First-principles data

Crystal, Symmetry, Method, Remark, Magnetic moment [μB/formula unit]
Sr4FeV2O10, "I4/mmm, no. 139", PBE+U, another spin order may be lower, 6.00
Mn2Fe3Al4, P-3m1, r2SCAN, -, 13.45
FeCo3Ga, "R3m, no. 160", r2SCAN, -, 7.92
Nb2O5, "Amm2, no. 38", r2SCAN, -, 0.00
TiSe3, "P2_1/m, no. 11", rev-vdW-DF2, -, 0.00
Sr2CoH4, "I4/mmm, no. 139", r2SCAN, -, 0.00
Y2Ni21B6, "Fm-3m, no. 225", r2SCAN, -, 0.99
Co4PdRu3, "P-6m2, no. 187", PBEsol, not the ground state, 5.96
Hf6NiAlSb, "P-6, no. 174", r2SCAN, -, 0.00
Na2RaSiO4, "P2_1/m, no. 11", r2SCAN, -, 0.00
Be2TeSe, "R3m, no. 160", vdW-DF-cx, -, 0.00
PrGaO3, "Pm-3m, no. 221", r2SCAN, another spin order may be lower, 2.0
Y2ScH3Te3, "P6_3/mmc, no. 194", r2SCAN+rVV10, -, 0.00
Cs2NaMoCl6 double perovskite, Fm-3m, r2SCAN+U+rVV10, -, 0.00
CaSiTeO6, P312, HSE06, -, 0.00
CsSb3Te2, "Cm, no. 8", r2SCAN, -, 0.00